r2SCAN gives Ru2HfGa (Fm-3m) a λ$_{dip}$ (reflectance) of 450 nm and a R$_{min}$ at the reflectivity dip of 33 %.
r2SCAN gives Au1 Ga3 Sn4 Sr2 (P$\bar{4}$m2) a λ$_{dip}$ (reflectance) of 480 nm and a R$_{min}$ at the reflectivity dip of 59 %.
r2SCAN gives Ru2 Sn1 Y3 (P4/mmm) a λ$_{dip}$ (reflectance) of 530 nm and a R$_{min}$ at the reflectivity dip of 46 %.
r2SCAN gives B2 Lu1 Ru3 (P6/mmm) a λ$_{dip}$ (reflectance) of 530 nm and a R$_{min}$ at the reflectivity dip of 43 %.
r2SCAN predicts that Mo1 Ru3 V2 (P4/mmm) has a λ$_{dip}$ (reflectance) of 440 nm and a R$_{min}$ at the reflectivity dip of 63 %.
r2SCAN gives Mg4 Rh1 (Pbam) a λ$_{dip}$ (reflectance) of 480 nm and a R$_{min}$ at the reflectivity dip of 57 %.
r2SCAN+rVV10 gives La4SnBi2Se (P2/m) a λ$_{dip}$ (reflectance) of 610 nm and a R$_{min}$ at the reflectivity dip of 34 %.
r2SCAN gives SrPdCu (P-6m2) a λ$_{dip}$ (reflectance) of 740 nm and a R$_{min}$ at the reflectivity dip of 42 %.